{"compound": "monoclinic Pb2AgIBr4", "space_group": "C2/m, monoclinic", "method": "r²SCAN+rVV10", "silver 4d occupation number per atom": 9.9, "occupied Ag 4d band centre relative to the VBM [eV]": -2.14, "lead 6s occupation number per atom": 2.0, "occupied Pb 6s band centre relative to the VBM [eV]": -7.00, "lead 6p occupation number per atom": 1.4, "iodine 5p occupation number per atom": 5.3}
{"compound": "orthorhombic Pt4ScYSi2", "space_group": "Amm2, orthorhombic", "method": "DFT (r2SCAN)", "yttrium 4d occupation number per atom": 2.3, "centroid of the occupied Y 4d PDOS (EF = 0) [eV]": -3.15, "scandium 3d occupation number per atom": 1.8, "centroid of the occupied Sc 3d PDOS (EF = 0) [eV]": -2.48, "platinum 5d occupation number per atom": 9.0, "centroid of the occupied Pt 5d PDOS (EF = 0) [eV]": -3.93}
{"compound": "monoclinic ErTbRb2Te4", "space_group": "P2/m, monoclinic", "method": "r²SCAN+rVV10", "tellurium 5p occupation number per atom": 4.8, "occupied Te 5p band centre relative to the VBM [eV]": -1.72}
{"compound": "orthorhombic Ag5La6Sb", "space_group": "Immm, orthorhombic", "method": "DFT (r2SCAN)", "lanthanum 5d occupation number per atom": 2.3, "centroid of the occupied La 5d PDOS (EF = 0) [eV]": -1.74, "lanthanum 4f occupation number per atom": 0.1, "centroid of the occupied La 4f PDOS (EF = 0) [eV]": -1.60, "silver 4d occupation number per atom": 9.7, "centroid of the occupied Ag 4d PDOS (EF = 0) [eV]": -5.01}
{"compound": "monoclinic K2CsIBr4", "space_group": "C2/c, monoclinic", "method": "r²SCAN+rVV10", "bromine 4p occupation number per atom": 5.6, "occupied Br 4p band centre relative to the VBM [eV]": -1.48}
{"compound": "monoclinic AlNiZr2", "space_group": "P21/m, monoclinic", "method": "DFT (r2SCAN)", "zirconium 4d occupation number per atom": 3.2, "centroid of the occupied Zr 4d PDOS (EF = 0) [eV]": -2.01, "nickel 3d occupation number per atom": 8.8, "centroid of the occupied Ni 3d PDOS (EF = 0) [eV]": -2.29, "aluminum 3p occupation number per atom": 2.4, "centroid of the occupied Al 3p PDOS (EF = 0) [eV]": -2.60}
{"compound": "orthorhombic Fe2TlSe2", "space_group": "Cmcm, orthorhombic", "method": "DFT (r2SCAN)", "thallium 6s occupation number per atom": 1.9, "occupied Tl 6s band centre relative to the VBM [eV]": -6.05, "thallium 6p occupation number per atom": 1.0, "iron 3d occupation number per atom": 6.6, "occupied Fe 3d band centre relative to the VBM [eV]": -3.12, "selenium 4p occupation number per atom": 4.7}
{"compound": "tetragonal TaRb2OCl5", "space_group": "I4mm, tetragonal", "method": "r²SCAN+rVV10", "rubidium 4p occupation number per atom": 6.0, "occupied Rb 4p band centre relative to the VBM [eV]": -8.74, "tantalum 5d occupation number per atom": 2.7, "occupied Ta 5d band centre relative to the VBM [eV]": -3.05, "oxygen 2p occupation number per atom": 4.7, "occupied O 2p band centre relative to the VBM [eV]": -2.10}